trigonal Cs₂B₃ON₃ in P321, no. 150 was studied in r2SCAN meta-GGA, where its conventional cell volume equals 167.9 Å³ and its number of atoms in the cell equals 9.
Within r2SCAN meta-GGA, trigonal Mn₅P₂Te₂ in P-3m1, no. 164 is found to have a conventional cell volume of 177.1 Å³ and a number of atoms in the cell of 9.
Within r2SCAN+rVV10, trigonal ThAgSnH in P3m1, no. 156 is found to have a conventional cell volume (4 atoms) of 77.84 Å³.
tetragonal FeNi₅As in P4/mmm, no. 123 was studied in LAK, where its conventional cell volume equals 88.07 Å³ and its number of atoms in the cell equals 7.
monoclinic Pb₂ZrSnSe₆ in Cm, no. 8 was studied in GGA-PBEsol, where its conventional cell volume equals 625.4 Å³, its number of formula units Z equals 2 and its volume per atom equals 31.27 Å³.
Within EAM (force field), cubic TiFe₄Pd in F-43m, no. 216 is found to have a conventional cell volume (Z = 4) of 313.5 Å³.
monoclinic Sr₂Au₂Sn in C2/m, no. 12 was studied in GGA-PBEsol, where its conventional cell volume (Z = 2) equals 266.5 Å³.
Within GGA-PBEsol, Ti3Pd in Cmcm is found to have a conventional cell volume of 253.3 Å³ and a number of formula units Z of 4.
tetragonal Ti₄Fe₅Al in P4/mmm, no. 123 was studied in EAM (force field), where its conventional cell volume equals 140.0 Å³ and its number of formula units Z equals 1.
rhombohedral YInAl₂O₆ in R3, no. 146 was studied in MACE-MPA-0 (machine-learned potential), where its conventional cell volume (hexagonal axes) equals 338.2 Å³, its number of formula units Z equals 3 and its volume per atom equals 11.27 Å³.
Within GGA-PBE, BaSrHf2O6 in P4/mmm is found to have a conventional cell volume of 145.0 Å³ and a number of formula units Z of 1.
orthorhombic Gd₂Co₂Pb₅Si in Amm2, no. 38 was studied in PET-OMat-S (machine-learned potential), where its conventional cell volume equals 491.4 Å³, its number of formula units Z equals 2 and its volume per atom equals 24.57 Å³.